DFT results

| formula | space group | theory | result |
|---|---|---|---|
| Rh₂TmSi₂ | I4/mmm | DFT-r2SCAN | cell volume (10 atoms) 159.2 Å³; volume per atom 15.92 Å³ |
| VLiNaKSe₄ | I4̄ | WC | unit cell volume 426.9 Å³; number of formula units Z 2 |
| In₆BSb₇ | R3 | HISS | unit-cell volume (hexagonal axes) 1314 Å³; number of formula units Z 3 |
| CeLa₃O₄Cl₄ | P4mm | r2SCAN+D3 | unit cell volume (12 atoms) 230.6 Å³; volume per atom 19.22 Å³ |
| KBBF (KBe₂BO₃F₂) | - | DFT-HSE06 | conventional cell volume (hexagonal axes) 326.2 Å³; number of formula units Z 3; volume per atom 12.08 Å³ |
| Bi₂₀Se₃ | P3̄m1 | r2SCAN+D4 | unit cell volume (23 atoms) 804.8 Å³ |
| CoSbO4 | P2/c | r2SCAN+U | conventional cell volume 120.1 Å³; number of atoms in the cell 12 |
| Ni₃ScAs₂ | C2/m | DFT-r2SCAN | conventional cell volume (36 atoms) 499.7 Å³; volume per atom 13.88 Å³ |
| Mg5CdPt4Au2 | I4/mmm | HSEsol | unit cell volume 385.1 Å³; number of atoms in the cell 24 |
| ZrZn₂O₄ | Pmn2₁ | DFT-r2SCAN | unit cell volume 857.5 Å³; number of formula units Z 10; volume per atom 12.25 Å³ |
| PtIrSi₂ | Pmn2₁ | PET-OMat-S (machine-learned potential) | cell volume (8 atoms) 119.1 Å³; volume per atom 14.89 Å³ |
| La3PdNi2 | P4/mmm | MACE-MPA-0 (machine-learned potential) | volume of the unit cell 139.8 Å³; number of formula units Z 1; volume per atom 23.30 Å³ |
| KBa₈Cu₃As₇O₃₂S | P1 | r2SCAN+U | cell volume V (52 atoms) 906.4 Å³; volume per atom 17.43 Å³ |
| Ga8Sb7P | P3m1 | BEEF-vdW | volume of the unit cell 468.1 Å³; number of formula units Z 1 |
| InAs | P6̄m2 | DFT-r2SCAN | unit-cell volume (Z = 1) 45.12 Å³; volume per atom 22.56 Å³ |
| Ga₆PdCe | P4/mmm | DFT-r2SCAN | unit cell volume (Z = 1) 149.8 Å³; volume per atom 18.72 Å³ |